Calculated properties

hexagonal Rb2AgCuTe2 (#187)
functional: PBEsol
remark: without LO-TO splitting
highest zone-center phonon: 175 cm-1

tetragonal CrMnCuAu (#119)
functional: r2SCAN
log moment slope with log volume: 0.55
hydrostatic bulk modulus: 121 GPa

rhombohedral NiTi4S8 (#166)
functional: r2SCAN
site moments (Ni): 1.29 μB

CsLiPuCl5 (C2/c)
functional: r2SCAN+rVV10
energy above hull: 53 meV/atom
cohesive energy: 3.92 eV/atom
density: 3.64 g/cm³
formation energy with spin-orbit coupling: -2.326 eV/atom

tetragonal Ca4GeP (#123)
functional: r2SCAN
electrons per atom (filled shells, Ge 4s): 1.7
band centre from the Fermi level (filled shells, Ge 4s): -8.22 eV
electrons per atom (filled shells, Ge 4p): 4.5
band centre from the Fermi level (filled shells, Ge 4p): -1.82 eV
electrons per atom (filled shells, P 3p): 4.9
band centre from the Fermi level (filled shells, P 3p): -3.19 eV

monoclinic Na4LiOsO6 (#12)
functional: r2SCAN
cohesive energy with spin-orbit coupling: 4.22 eV/atom

tetragonal CaCu4Sn2 (#140)
functional: r2SCAN
volume: 18 Å³/atom

simonite TlHgAs3S6
functional: r2SCAN
electron effective mass: 0.74 m_e

GaAl4As5 (R3m)
functional: AM05
calculated smallest direct gap: 1.283 eV

SnAs, (100)-cut slab, approx. thickness 8 Å, Ga instead of the outermost Sn
functional: r2SCAN
remark: doubtful
density of states within about 0.2 eV of the Fermi level: 0.340 states/eV per atom

rhombohedral Zr3Rh4 (#148)
functional: r2SCAN
plasma energy (a): 2.5 eV
plasma energy (c): 2.6 eV

LaGa3Al (I4mm), (100) surface, 11.2 Å film
functional: r2SCAN
density of states within about 0.2 eV of the Fermi level: 0.314 states/eV per atom

AlB2-type MoB2
functional: r2SCAN+DMFT at 600 K with a fixed double counting
magnetic ions' share of the states at the poorer edge of the gap by DMFT, taken as 0 if there is no gap or a wide band sets it: 0.00 %

Sc2IrCu (Fm-3m), +1.6% biaxial strain in the (110) plane
functional: PBEsol
remark: without LO-TO splitting
highest zone-center phonon: 269 cm-1

tetragonal Pt5AgAs (#123)
functional: r2SCAN
mean Bader basin volume (Pt): 17.4 Å³
mean Bader basin volume (Ag): 13.6 Å³
mean Bader basin volume (As): 12.5 Å³

rhombohedral Ca2GaAl3 (#166)
functional: r2SCAN
electrons per atom (filled shells, Ga 4s): 1.2
band centre from the Fermi level (filled shells, Ga 4s): -6.10 eV
electrons per atom (filled shells, Ga 4p): 2.7
band centre from the Fermi level (filled shells, Ga 4p): -2.71 eV
electrons per atom (filled shells, Al 3p): 2.5
band centre from the Fermi level (filled shells, Al 3p): -2.89 eV

amorphous Zn55Si30Ga15 oxide
functional: r2SCAN+rVV10
remark: a learned potential made the glass
harmonic heat capacity (500 K): 0.663 J/(g K)
harmonic heat capacity (600 K): 0.692 J/(g K)

triclinic Li2CaNpCl8 (#2)
functional: r2SCAN+U
nearest neighbours (Li–Cl): 2.33 Å
nearest neighbours (Np–Cl): 2.58 Å
nearest neighbours (Ca–Cl): 2.68 Å

cubic SrVO3 (#221), double counting: following, bands: pbesol, kelvin: 600
functional: PBEsol+DMFT at 600 K
magnetic ions' share of the states at the poorer edge of the gap by DMFT, taken as 0 if there is no gap or a wide band sets it: 0.00 %

rhombohedral MgSb2Te4 (#166)
functional: HSE06, on the structure from r2SCAN+rVV10, of the electrons alone, at long wavelengths
birefringence in HSE06: 0.823
refractive index in HSE06: 4.364

orthorhombic Y4TiSi2O9F6 (#63)
functional: r2SCAN
energy above hull: 0.0 meV/atom
cohesive energy: 6.64 eV/atom
density: 4.29 g/cm³

orthorhombic Hf2CoPt (#63)
functional: r2SCAN + spin-orbit coupling
orbital moments (spins along c, Co): 0.074 μB
orbital moments (spins along a, Co): 0.069 μB

tetragonal La3Cu2AmO8 (#99)
functional: r2SCAN+U
electrons per atom (filled shells, Am 6d): 1.2
band centre from the Fermi level (filled shells, Am 6d): -3.86 eV
electrons per atom (filled shells, Am 5f): 6.1
band centre from the Fermi level (filled shells, Am 5f): -0.92 eV
electrons per atom (filled shells, O 2p): 4.8
band centre from the Fermi level (filled shells, O 2p): -3.10 eV

monoclinic TlAgMnBr5 (#15)
functional: r2SCAN+U+rVV10
plasma frequency: 1.03 eV
rms Fermi velocity: 2.18 ×10⁵ m/s
resistivity times mean free path: 113 ×10⁻¹⁶ Ω m²
lowest plasma frequency: 0.95 eV
highest plasma frequency: 1.15 eV
resistivity times mean free path along best axis: 104 ×10⁻¹⁶ Ω m²